First-principles data

r²SCAN + spin-orbit coupling run on CsGa3 (space group I-4m2), holes (remark: The undoped crystal's own electrons and holes change the coefficient by 10 μV/K or more up to 10¹⁹ per cm³ at 600 K and up to 10²⁰ at 900 K, and the second set's often at heavier doping and lower temperature too. Those values hang on the gap, and on giving electrons and holes the same relaxation time. r2SCAN usually makes a gap too narrow. HSE06 gives these bands a gap of 0.43 eV) finished: Seebeck coefficient (1e+18 cm⁻³ doping, 300 K) = 538 μV K⁻¹, Seebeck coefficient (1e+19 cm⁻³ doping, 300 K) = 349 μV K⁻¹, Seebeck coefficient (1e+20 cm⁻³ doping, 300 K) = 170 μV K⁻¹, Seebeck coefficient (1e+21 cm⁻³ doping, 300 K) = 49 μV K⁻¹
r²SCAN + spin-orbit coupling run on silver mercury aluminum selenide (AgHg2AlSe4) (space group I-42m), n-type carriers (remark: The undoped crystal's own electrons and holes change the coefficient by 10 μV/K or more up to 10¹⁸ per cm³ at 600 K and up to 10¹⁸ at 900 K, and the second set's often at heavier doping and lower temperature too. Those values hang on the gap, and on giving electrons and holes the same relaxation time. r2SCAN usually makes a gap too narrow. HSE06 gives these bands a gap of 0.93 eV) finished: Seebeck coefficient (1e+18 cm⁻³ doping, 300 K) = -161 μV K⁻¹, Seebeck coefficient (1e+19 cm⁻³ doping, 300 K) = -54 μV K⁻¹